Computed values

formula & space group & theory & result \\
\hline
NiCr2V3P6O24 & P1 & r2SCAN+U & distance to the next valence band of its spin 0.20 eV; distance to the valence top of the other spin 0.02 eV \\
CuGeF6 & P-1 & r²SCAN & distance to the next valence band of its spin 0.81 eV \\
Sr2CoO6H6 & P21/c & r2SCAN+U & distance to the next valence band of its spin 0.03 eV \\
CaYO2(O2) & Cm & r²SCAN & distance to the next valence band of its spin 0.21 eV \\
NbCs2I5Br & I4mm & r2SCAN+rVV10 & distance to the next valence band of its spin 0.65 eV \\
Ag2Sr2F7 & C2/m & r²SCAN & distance to the next valence band of its spin 0.04 eV \\
NaV4O10 & P-1 & r2SCAN+U & distance to the next valence band of its spin 0.00 eV \\
URbI6 & C2/m & r2SCAN+rVV10 & distance to the next valence band of its spin 0.34 eV \\
Gd2O2Te & I4/mmm & r²SCAN & distance to the next valence band of its spin 0.00 eV \\
Np3Li4S8 & R-3m & r²SCAN & distance to the next valence band of its spin 0.00 eV \\